Ni$_3$Co$_4$ [Immm], (001) face, a half layer of Co termination above Ni, Co, Ni, Co and Co and, on the other side, a half layer of Co termination above Ni, Co and Co / DFT-r2SCAN / average surface formation energy: 2.66 J/m² / mean direction-averaged surface stress (tensile positive): 2.1 N/m
ordered W$_{0.5}$Mo$_{0.5}$Se$_2$ [P$\bar{6}$m2], Mo–W antisite pair, charge: 0 / r2SCAN+rVV10 / antisite pair formation energy (nearby sites): -0.03 eV
SnMn$_2$Zr$_2$ [Cmmm] / DFT-r2SCAN (remark: With all its spins parallel, the crystal lies 32 meV per spin above this order in r2SCAN, which is far more than in the model. So its spins don't follow the model, and none of these values can be relied on) / mean Mn spin moment together with the spin it induces in its surroundings: 3.3 μB
anatase (TiO$_2$), $\mathrm{Mg_{Ti}}$-$\mathrm{Al_{Ti}}$ complex / DFT-HSE06 (remark: the host may rearrange around Al_Ti–Mg_Ti(+1); a lower state of Al_Ti–Mg_Ti(+1) may be missing) / μ$_{spin}$(q = +1): 2 μB
V2WSi2 [P4/mbm], (100) surface, 9.7 Å film / r2SCAN+SOC / DOS within ~0.2 eV of E$_F$: 0.686 states/eV per atom
ordered Rb$_{0.375}$K$_{0.5}$Na$_{0.125}$Cl [R$\bar{3}$m] / r2SCAN+rVV10 / energy above the ground-state hull: 27 meV/atom / cohesion energy: 3.35 eV per atom / mass density: 2.40 g/cm3
MgBaPF [P4/nmm] / DFT-r2SCAN / static dielectric constant ε$_0$: 13
tetragonal Mo$_5$Ge$_3$ (110)/orthorhombic Cr$_3$C (010) interface / r2SCAN+rVV10 / work of interfacial separation: 5.45 J/m² / shortest interatomic distance across the interface: 2.32 angstrom / junction contact potential: -0.278 eV